Simulation summary

crystal & symmetry & theory & result \\
\hline
MgZnSi & P6̄2m, #189 & r²SCAN-L & unit cell volume (9 atoms) 149.6 Å³ \\
ScMoO2 & C2/c & r²SCAN+U & unit-cell volume 223.7 Å³; number of atoms in the cell 16; volume per atom 13.98 Å³ \\
AgBSi₄N₄ & P4̄3m, #215 & BLYP & cell volume 306.8 Å³; number of atoms in the cell 10; volume per atom 30.68 Å³ \\
Li2WO3(TeO3) & P21/c & vdW-DF3-opt2 & volume of the conventional unit cell 483.2 Å³; number of formula units Z 4; volume per atom 12.08 Å³ \\
CdZn₄SeTe₄ & Imm2, #44 & DFT (PBEsol) & unit cell volume 557.6 Å³; number of formula units Z 2; volume per atom 27.88 Å³ \\
SrAlF₆ & Fm3̄m, #225 & hybrid DFT (HSE06) & unit cell volume (32 atoms) 597.5 Å³ \\
Ta₂Al₃Sn & Fmmm, #69 & r²SCAN-L & cell volume V 521.3 Å³; number of atoms in the cell 24; volume per atom 21.72 Å³ \\
Cd₃Zn₃S₂Te₄ & Pm, #6 & DFT (PBEsol) & conventional cell volume 332.2 Å³; number of formula units Z 1 \\
Co₃H & P6₃/mmc, #194 & DFT (r2SCAN) & cell volume 67.60 Å³; number of atoms in the cell 8 \\
AuCuIn & I4mm & DFT (PBEsol) & cell volume V (6 atoms) 100.1 Å³ \\
Ag₂InGaSe₄ & I4̄, #82 & DFT (r2SCAN) & unit-cell volume 423.3 Å³; number of formula units Z 2 \\
RuIrTeO₆ & P2₁/c, #14 & r²SCAN+rVV10 & volume of the conventional unit cell 848.9 Å³; number of formula units Z 8 \\
LaNiC₂ & Amm2, #38 & revPBE & volume of the conventional unit cell 114.0 Å³; number of atoms in the cell 8 \\
AgAuNi₂F₆ & Cmcm, #63 & PBE+U & volume of the conventional unit cell 508.4 Å³; number of formula units Z 4 \\
HfVSi & I4/mmm, #139 & DFT (r2SCAN) & unit cell volume (Z = 4) 190.3 Å³; volume per atom 15.86 Å³ \\
B1 InN & - & r²SCAN+rVV10 & unit cell volume 100.3 Å³; number of atoms in the cell 8 \\
FeIr & P4/nmm, #129 & DFT (r2SCAN) & unit cell volume 52.64 Å³; number of formula units Z 2 \\
Ag₄Hg₂Sn₂SOTe₆ & Cm, #8 & DFT (PBEsol) & cell volume V (32 atoms) 942.6 Å³ \\
TiMo & Cmmm, #65 & SevenNet-0 (machine-learned potential) & unit cell volume (4 atoms) 64.22 Å³ \\
CoBe₂ & I4/mmm, #139 & DFT (r2SCAN) & unit cell volume (Z = 2) 49.80 Å³ \\
CsBeSiH5 & C2/m & r²SCANh & cell volume V 578.2 Å³; number of atoms in the cell 32 \\
NaBa2CaH7 & P1 & DFT (r2SCAN) & unit-cell volume 184.6 Å³; number of atoms in the cell 11 \\
Zr₃TiSi₄ & Cm, #8 & DFT (r2SCAN) & conventional cell volume 271.8 Å³; number of formula units Z 2 \\
Sc₂TiZn₆ & P6/mmm, #191 & DFT (r2SCAN) & unit cell volume 147.2 Å³; number of atoms in the cell 9; volume per atom 16.35 Å³ \\